Calculations on monoclinic Ag$_{2}$CdGeSe$_{3}$Te (Cm) ((010) plane strained biaxially by +1.6%) with r²SCAN (remark: doubtful: the gap is so narrow that the bands may be crossed or inverted) yield a calculated bandgap of 0.09 eV. With PBEsol+D3, we obtain for Cs3Cl2Br (P-3m1) a calculated bandgap of 4.68 eV. Calculations on rhombohedral AuRhO$_{2}$ (R$\bar{3}$m) with HSE yield a calculated bandgap of 1.71 eV. Calculations on K2VCl3F (Immm) (spins alternating (110) planes) with r²SCAN (remark: doubtful) yield a calculated bandgap of 2.03 eV. Calculations on trigonal RhIr (P$\bar{3}$m1) with HSE yield a calculated bandgap of 0.00 eV. Calculations on ilmenite NiTiO$_{3}$ (R$\bar{3}$) (12 GPa) with rSCAN yield a calculated bandgap of 2.03 eV. Calculations on tetragonal SrRuPF(100) (P4/nmm) (thickness t = 10.0 Å) with HISS yield a calculated bandgap of 0.00 eV. Calculations on tetragonal Li$_{2}$AgZn (P4/mmm) (6 GPa) with HSE yield a calculated bandgap of 0.00 eV. Calculations on trigonal B$_{6}$PBi$_{3}$Sb$_{2}$ (P3m1) (+2.4% axial strain along [1$\bar{1}$00] at fixed cross-section) with vdW-DF2 yield a calculated bandgap of 0.00 eV. Calculations on tetragonal Hf$_{2}$TiPt$_{4}$Sb$_{4}$ (I$\bar{4}$2m) with HSE yield a calculated bandgap of 1.15 eV. Calculations on cubic BaY$_{2}$O$_{4}$ (Fd$\bar{3}$m) with DFT-LDA yield a calculated bandgap of 3.39 eV. Calculations on triclinic FeP$_{2}$O$_{7}$ (P$\bar{1}$) with HSE yield a calculated bandgap of 1.96 eV. Calculations on CaSn2O5 (Cmcm) with G0W0 with spin-orbit coupling yield a calculated bandgap of 3.92 eV. Calculations on rhombohedral Si$_{5}$O(AsO$_{4}$)$_{6}$ (R$\bar{3}$) with HSE yield a calculated bandgap of 5.86 eV. With HSE, we obtain for tetragonal YCu$_{2}$O$_{4}$ (I4$_{1}$/a) a calculated bandgap of 1.85 eV. With HSE, we obtain for the (110) surface of Y2AuAg3 (P4mm) (5.2 Å film) a calculated bandgap of 0.00 eV. Calculations on cubic Rb$_{4}$CdU$_{3}$O$_{12}$ (Im$\bar{3}$m) with HSE yield a calculated bandgap of 3.81 eV. With HSE, we obtain for trigonal CsCaIrCl$_{6}$ (P312) a calculated bandgap of 3.85 eV. Calculations on tetragonal CuMg$_{8}$Zn$_{6}$AlSe$_{16}$ (I$\bar{4}$2m) with HSE yield a calculated bandgap of 2.24 eV. With HSE, we obtain for RbKFe2Se4 (C2) a calculated bandgap of 2.00 eV. With HSEsol, we obtain for monoclinic GaSI$_{7}$ (Pc) a calculated bandgap of 2.43 eV. Calculations on orthorhombic Ba$_{5}$NbN$_{5}$ (Pbcm) with HSE yield a calculated bandgap of 1.92 eV. With HSE, we obtain for rhombohedral Ba$_{2}$HfP$_{2}$N$_{6}$ (R$\bar{3}$m) a calculated bandgap of 2.34 eV. Calculations on monoclinic K$_{2}$FeGe$_{3}$Se$_{8}$ (P2$_{1}$) (structure relaxed with r2SCAN+rVV10) with r2SCAN0 yield a calculated bandgap of 3.10 eV. In experiments on it, the band gap is 1.95 eV (monoclinic). Calculations on tetragonal SrRu$_{2}$GeP (I4mm) with r²SCAN yield a calculated bandgap of 0.00 eV. With HISS, we obtain for ZnSnBi2 (I-42d) (+1.5% uniaxial strain along [001]) a calculated bandgap of 0.00 eV. Calculations on orthorhombic ScZnAu$_{4}$ (Cmmm) with r²SCAN yield a calculated bandgap of 0.00 eV. Calculations on tetragonal BaCu$_{2}$O$_{2}$ (I4$_{1}$/amd) with r2SCAN+rVV10 yield a calculated bandgap of 1.56 eV. Calculations on hexagonal CoNi$_{3}$ (P$\bar{6}$m2) with N12 yield a calculated bandgap of 0.00 eV. With GW (G0W0@r2SCAN), we obtain for trigonal InGeTe$_{3}$ (P$\bar{3}$1m) a calculated bandgap of 1.15 eV. Calculations on orthorhombic NiAsSe (Pca2$_{1}$) with HSE yield a calculated bandgap of 0.00 eV. With PBE0, we obtain for hexagonal YAlO3 (P63/mmc) a calculated bandgap of 6.10 eV.